xenotime-type europium orthoarsenate by DFT (r2SCAN) -> magnetic moment per atom 1.0 μ_B/atom
VCr2Mn3 (P4/mmm), strained +2.25% in shear between [001] and [110] by MACE-MPA-0 (machine-learned potential) -> strain energy per atom 1.532 meV atom⁻¹, shear stress component 1.853 GPa
P63/mmc Co(0001) on F-43m AlSb(110) by r2SCAN+rVV10 (remark: this method failed a lab check: work of separation) -> separation work 2.04 J/m^2
Na2TlCeI6 (R3) by r2SCAN+U -> magnetic moment per atom 0.1 μ_B/atom
PbZr(BO3)2 (R-3c) by DFT (r2SCAN) -> EFG tensor eigenvalue Vzz for Pb -7.72 ×10²¹ V/m², asymmetry parameter of the electric field gradient at Pb 0.00, EFG tensor eigenvalue Vzz for Zr -1.67 ×10²¹ V/m², asymmetry parameter of the electric field gradient at Zr 0.00, unsigned quadrupole coupling constant (QCC) of Zr 7.10 MHz, highest ν_NQR(Zr) 2.13 MHz
LiCrS2 (P-3m1), temp. 300 K by DFT (r2SCAN) -> wavenumber below which vibrational modes carry 50% of the heat current 131 cm⁻¹, wavenumber below which vibrational modes carry 90% of the heat current 206 cm⁻¹
MnFe2I6Br2 (P-3) by r2SCAN+U+rVV10 -> EFG tensor eigenvalue Vzz for Mn -0.17 ×10²¹ V/m², asymmetry parameter of the electric field gradient at Mn 0.00, unsigned quadrupole coupling constant (QCC) of Mn 1.35 MHz, highest ν_NQR(Mn) 0.406 MHz, EFG tensor eigenvalue Vzz for Fe -3.93 ×10²¹ V/m², asymmetry parameter of the electric field gradient at Fe 0.00
Sb2Te3 (antimony tritelluride) (R-3m), (10-10) biaxial strain, ε = -0.75% by r2SCAN+D3(BJ) -> average DOS within approximately ±0.2 eV of the Fermi level 0.279 states/eV per atom, strain energy per atom 0.387 meV atom⁻¹, ⟨σ∥⟩ (tension positive) -0.234 GPa
Ba3Pd4Bi2As2 (P-3m1) by r2SCAN+rVV10 -> unscreened free-carrier plasma energy ħω_p 3.75 eV, minimum principal-axis bare plasma energy ħω_p,min 0.52 eV, first (lowest) plasmon energy 10.19 eV, solar absorptivity of the opaque material 51 %, T_lum (film thickness 10 nm) 40 %, width of the photon-energy range with hyperbolic dispersion 0.26 eV
CdInGaSe2Te2 (C2), uniaxial strain ∥ [001]: -2.4% by DFT-PBEsol -> lowest ω_opt(Γ) (< 0 if imaginary) 47.60 cm⁻¹
RuTeSe (P2_13), (201) surface by r2SCAN+rVV10 -> surface energy γ 1.5 J/m^2
MgPb2SnS4 (C2/m) by DFT (r2SCAN) -> atomic volume 24 Å³ per atom
Na3Sc(PO4)2 (C2/m) by DFT (r2SCAN) -> EFG tensor eigenvalue Vzz for Sc -2.32 ×10²¹ V/m², asymmetry parameter of the electric field gradient at Sc 0.41, unsigned quadrupole coupling constant (QCC) of Sc 12.3 MHz, highest ν_NQR(Sc) 2.59 MHz, EFG tensor eigenvalue Vzz for P -2.35 ×10²¹ V/m², asymmetry parameter of the electric field gradient at P 0.13
cubic perovskite rubidium magnesium trifluoride (Pm-3m), temp. 300 K by DFT (r2SCAN) -> κL 5.9 W/m-K, lattice thermal conductivity κl in the absence of isotopic disorder 6.0 W/m-K, lattice thermal conductivity at a crystallite size of 100 nm 4.7 W/m-K, thermal diffusivity due to phonons 2.2 mm²/s, constant-volume heat capacity 2.70 MJ/(m³ K), anharmonic linewidth/frequency (heat-capacity-weighted, %) 2.3
SrAgTaS4 (P2_1/m) by r2SCAN+rVV10 -> mean Bader charge on silver atoms 0.46 e, mean Bader charge on strontium atoms 1.57 e, mean Bader charge on tantalum atoms 2.05 e, mean Bader charge on sulfur atoms -1.02 e
CdZn3SnO6 (R3m), +2.25% shear strain between [1-100] and [0001] by SevenNet-0 (machine-learned potential) -> strain energy per atom 0.649 meV atom⁻¹, shear stress component 0.699 GPa
TaCu2Au3 (P4/mmm) by DFT (r2SCAN) -> imaginary part of the interband dielectric function at 0.5 eV 82, imaginary part of the interband dielectric function at 0.75 eV 59, imaginary part of the interband dielectric function at 1 eV 41, imaginary part of the interband dielectric function at 1.25 eV 29, imaginary part of the interband dielectric function at 1.5 eV 18, imaginary part of the interband dielectric function at 2 eV 12
Kr (P63/mmc), at 3 GPa by PET-OMat-S+D3(BJ) (machine-learned potential) -> lowest ω_opt(Γ) (< 0 if imaginary) 39.26 cm⁻¹
GaF3 (gallium(III) fluoride) (R-3c), O_F, in the growth limit that most favours this defect by r2SCAN with HSE06 band edges -> defect formation energy ΔHD,q (q = +1, EF = EV) -0.12 eV, defect formation energy ΔHD,q (q = 0, EF = EV) 1.86 eV, defect formation energy ΔHD,q (q = -1, EF = EV) 6.60 eV
Sn2P2Se6 (Pc) by r2SCAN+rVV10 -> shear modulus μ 13.6 GPa, elastic modulus 33.8 GPa, Poisson's ratio (μ) 0.24, theoretical density 4.90 g/cm³, incompressibility K 21.0 GPa, universal elastic anisotropy index 0.80 [lab value: Sn2P2Se6 (phase not stated): density 4.99 g/cm³ (monoclinic)]
Hf4NbMoC6 (C2/m) by hybrid DFT (HSE06) -> atomic volume 12 Å³ per atom
Ni9CuSn2 (P4/mmm) by DFT (r2SCAN) -> EFG tensor eigenvalue Vzz for Cu 0.45 ×10²¹ V/m², asymmetry parameter of the electric field gradient at Cu 0.00, unsigned quadrupole coupling constant (QCC) of Cu 2.38 MHz, highest ν_NQR(Cu) 1.19 MHz, EFG tensor eigenvalue Vzz for Sn 0.00 ×10²¹ V/m²
Tm2Ni2Al (Immm) by DFT (r2SCAN) -> upper limit of the phonon spectrum 318 cm⁻¹, centroid of the phonon DOS 150 cm⁻¹, equivalent Debye temperature for the first phonon frequency moment 287 K, largest frequency gap in the phonon band structure 51 cm⁻¹, zero-point energy (ZPE) 27.8 meV atom⁻¹, specific heat at constant volume at 298 K 0.245 J/g·K
La2Pt2O7 (Fd-3m) by r2SCAN+SOC (remark: The undoped crystal's own electrons and holes change the coefficient by 10 μV/K or more up to 10¹⁹ per cm³ at 900 K, and the second set's often at heavier doping and lower temperature too. Those values, of which some even have their sign reversed, hang on the gap, and on giving electrons and holes the same relaxation time. r2SCAN usually makes a gap too narrow. HSE06 gives these bands a gap of 2.43 eV; The holes are so heavy that they may hop rather than move in bands, which the calculation assumes) -> electrical conductivity per relaxation time σ/τ of the undoped material at 600 K 0.00023 ×10¹⁸ per Ω m s, electrical conductivity per relaxation time σ/τ of the undoped material at 900 K 0.015 ×10¹⁸ per Ω m s
V2WFe (P4/mmm) by DFT (r2SCAN) -> imaginary part of the interband dielectric function at 0.5 eV 47, imaginary part of the interband dielectric function at 0.75 eV 43, imaginary part of the interband dielectric function at 1 eV 41, imaginary part of the interband dielectric function at 1.25 eV 33, imaginary part of the interband dielectric function at 1.5 eV 32, imaginary part of the interband dielectric function at 2 eV 32
ErBi2O4Cl (P4/mmm), F_O by r2SCAN with HSE06 band edges (remark: 4f levels left out) -> (+1/0) charge transition level above the VBM 2.44 eV, donor ionization energy (+1/0) 0.01 eV
Y2CoIr2Au (C2/m) by DFT-PBEsol -> atomic volume 17 Å³ per atom
Sc4SiO8 (C2/m) by SevenNet-l3i5 (machine-learned potential) -> enthalpy of formation -3.2 eV atom⁻¹
Fe6Ga2N (Fm-3m) by DFT-PBEsol -> magnetic moment per atom 1.0 μ_B/atom
3C-carborundum, Ge_Si by hybrid DFT (HSE06) -> M_tot (q = 0) 0 μ_B
CsKNa2Mg4P4 (I4mm) by DFT (LDA) (remark: doubtful: it includes the strain energy of another functional's geometry) -> enthalpy of formation -0.6 eV atom⁻¹
Hf6O (R-3) by the Boltzmann equation for a metal (on r2SCAN's electron-phonon coupling, with PBEsol's spin-orbit correction) -> electron MFP at 300 K (r²SCAN, incl. SOC correction if any) 7.6 nm, intrinsic (phonon-limited) resistivity ρ at 300 K 61.81 μΩ·cm, line resistivity at 8 nm linewidth and 300 K (square cross-section, r2SCAN with any spin-orbit coupling correction) 77.2 μΩ·cm, Drude relaxation time at 300 K (r2SCAN, with any spin-orbit correction) 19.3 fs, ρ_max/ρ_min over directions (r2SCAN, SOC-corrected where applicable) 1.61, phonon-limited resistivity at 300 K along the most conductive direction (r2SCAN, with any spin-orbit correction) 46.27 μΩ·cm